DFT results

compound; symmetry; system; theory; remark; result
BeSnN2; Pna21; -; DFT-r2SCAN; signs depend on the cell's orientation; "electronic contribution to the Pockels coefficient r33 0.02 pm/V; electronic contribution to the Pockels coefficient r13 0.18 pm/V; electronic contribution to the Pockels coefficient r51 0.17 pm/V; electronic contribution to the Pockels coefficient r23 -0.33 pm/V; electronic contribution to the Pockels coefficient r42 -0.31 pm/V"
LaPtCuSn2; P21/m; -; DFT-r2SCAN; -; "bare conduction-electron plasma energy E_p 4.94 eV; minimum unscreened plasma energy over polarizations 4.08 eV; lowest bulk plasmon energy 12.94 eV; solar absorptance α_s (opaque) 44 %; visible light transmission (VLT) through a 10 nm film 30 %; width of the hyperbolic frequency range 0.00 eV"
Zr4RhAl; I422; -; DFT-r2SCAN; -; "CIELAB lightness 79; CIELAB red-green coordinate a* 3; CIE b* 0.00; C* (CIELAB color) 3"
Ca2CuFeO3S; P4/nmm; neutral O vacancy, site 4f at 0.75 0.25 0.29, O-rich; DFT-r2SCAN; -; energy of formation 4.52 eV